DFT results

Crystal, Symmetry, Case, Functional, Remark, Result
SrNiPdAl5, Imm2, -, r2SCAN, -, elastic constant (C44) 47.9 GPa; elastic constant (C55) 53.0 GPa; elastic constant (C66) 72.4 GPa
MgB2C2, Cmce, 300 K, r2SCAN, -, lattice thermal conductivity within one 100 nm grain (a) 23 W/(m K); lattice thermal conductivity within one 100 nm grain (b) 25 W/(m K); lattice thermal conductivity within one 100 nm grain (c) 7.0 W/(m K)
TiZr2NaF11, C2/m, -, r2SCAN+U, -, hole mass (along b) 6.6 m_e; hole mass (at 2° from a) 16 m_e
AlNi6Zr, P4/mmm, (110) plane strained biaxially by +1.5%, PBEsol, -, lowest optical phonon at the zone centre (negative if imaginary) 136.4 cm⁻¹
Cu2RhMo, P4/mmm, -, PBEsol, -, "density of states within about 0.2 eV of the Fermi level 1.180 states/eV per atom; mean Fermi velocity 2.956 10⁵ m/s; Drude plasma energy (mean over directions) 5.410 eV; Drude plasma energy (in the basal plane) 5.881 eV; Drude plasma energy (along c) 4.316 eV; resistivity times mean free path, ρλ (mean over directions) 6.460 10⁻¹⁶ Ω m²"
largely disordered La3Y on amorphous ZrO2 with 7 O/nm² between them, -, -, r2SCAN with HSE06 band edges, a learned potential made the glass; doubtful, hole barrier 4.392 eV
Sc5S6, C2/m, -, r2SCAN, -, permittivity at 633 nm (ε1) -0.03; permittivity at 633 nm (ε2) 1.4
body-centered tetragonal In(110)/orthorhombic PbBr2(100) interface, -, -, r2SCAN+rVV10 with HSE06 band edges, this method failed a lab check: a barrier's change between two metals on one substrate, electron barrier 0.763 eV; hole barrier 2.75 eV